Calculations on Ti5Ge (space group P21/m, No. 11) with r2SCAN yield a cell volume of 198.1 Å³ and a number of atoms in the cell of 12.
With LDA, we obtain for rock-salt ZrC (space group Fm-3m) a unit-cell volume (8 atoms) of 99.52 Å³ and a volume per atom of 12.44 Å³.
With PBE, we obtain for Na2AuNbO4 (space group P-6m2, No. 187) a volume of the unit cell of 123.8 Å³ and a number of atoms in the cell of 8.
With PBEsol, we obtain for RuFeCoGa (space group P-42m) a cell volume V (16 atoms) of 194.7 Å³ and a volume per atom of 12.17 Å³.
With r2SCAN, we obtain for Be3AlN3 (space group P63/mmc, No. 194) a unit cell volume (14 atoms) of 100.8 Å³.
Calculations on TeO2 (space group Fdd2, No. 43) with r2SCAN yield a unit cell volume (24 atoms) of 383.3 Å³.
With PBEsol, we obtain for ordered Mg0.5Zn0.5Te (space group R3m, No. 160) a unit-cell volume (hexagonal axes, 12 atoms) of 367.2 Å³.
With r2SCAN+rVV10, we obtain for sulphotsumoite (Bi3Te2S) a cell volume of 388.2 Å³ and a number of atoms in the cell of 12.
With r2SCAN, we obtain for Al2BN3 (space group I-4m2, No. 119) a cell volume V (Z = 2) of 106.0 Å³ and a volume per atom of 8.830 Å³.
With r2SCAN, we obtain for ordered GaP0.5As0.25Sb0.25 (space group Cm, No. 8) a cell volume of 366.1 Å³ and a number of atoms in the cell of 16.
Calculations on monoclinic SrAl2O4 with r2SCAN+rVV10 yield a cell volume (Z = 4) of 379.1 Å³.
Calculations on ZnO with PBE0 yield a cell volume V (4 atoms) of 47.68 Å³ and a volume per atom of 11.92 Å³.
Calculations on 27R-SiC (space group R3m) with HSE06 yield a unit cell volume (hexagonal axes) of 555.2 Å³, a number of atoms in the cell of 54 and a volume per atom of 10.28 Å³.
Calculations on KNa5H4F2 (space group Cm) with PBEsol yield a volume of the conventional unit cell of 347.2 Å³ and a number of formula units Z of 2.
With LDA, we obtain for Y2H2ClI3 (space group P3m1, No. 156) a unit cell volume of 184.9 Å³ and a number of formula units Z of 1.
Calculations on Bi2Hg3S2Cl8 (space group C2/m, No. 12) with MS2 yield a volume of the conventional unit cell of 815.7 Å³ and a number of formula units Z of 2.